crystal & space group & theory & result \\
\hline
In₂Sb₂SeSTe₄ & Cm & PET-MAD-S 1.6+D3(BJ) (machine-learned potential) & unit cell volume 589.1 Å³; number of formula units Z 2; volume per atom 29.45 Å³ \\
GaAlP2 & Pmm2 & DFT-r2SCAN & cell volume (12 atoms) 244.4 Å³ \\
Fr$_{2}$MoOF$_{5}$ & I4mm & r2SCAN+U & unit cell volume (18 atoms) 406.1 Å³ \\
MgRuGa & Amm2 & DFT-PBEsol & unit-cell volume (12 atoms) 175.6 Å³ \\
Ta3Co2Cu & P4/mmm & DFT (LDA) & unit cell volume (6 atoms) 81.84 Å³ \\
Fe$_{7}$Ga & I4/mmm & DFT-r2SCAN & unit cell volume (16 atoms) 189.6 Å³ \\
RbLiB$_{2}$Br$_{8}$ & R$\bar{3}$ & r2SCAN+rVV10 & unit cell volume (hexagonal axes) 954.4 Å³; number of formula units Z 3 \\
ordered GaP$_{0.5}$As$_{0.5}$ & Pmc2$_{1}$ & DFT-HSE06 & cell volume V (8 atoms) 173.0 Å³ \\
MnCoB$_{2}$ & Amm2 & DFT-r2SCAN & unit cell volume (8 atoms) 66.00 Å³ \\
Cs$_{2}$I$_{5}$Cl & R$\bar{3}$m & r2SCAN0 & volume of the unit cell (hexagonal axes) 1109 Å³; number of formula units Z 3; volume per atom 46.22 Å³ \\
In$_{6}$Ga$_{3}$BP$_{4}$As$_{6}$ & C2 & MACE-MPA-0 (machine-learned potential) & unit cell volume (40 atoms) 995.9 Å³ \\
SrLi3AuSb2 & R3m & MACE-MPA-0 (machine-learned potential) & unit-cell volume (hexagonal axes) 470.3 Å³; number of formula units Z 3 \\
Cs2Al2Sb2O7 & P-3m1 & r2SCAN+rVV10 & unit cell volume 248.2 Å³; number of atoms in the cell 13 \\
lonsdaleite germanium & - & Tersoff (force field) & unit cell volume (4 atoms) 90.50 Å³; volume per atom 22.63 Å³ \\
Ti3Au2Ga & P4/mmm & DFT-HSE06 & unit-cell volume 97.68 Å³; number of atoms in the cell 6; volume per atom 16.28 Å³ \\
BaAlSiH & P-3m1 & r2SCAN+D3 & cell volume (8 atoms) 168.6 Å³ \\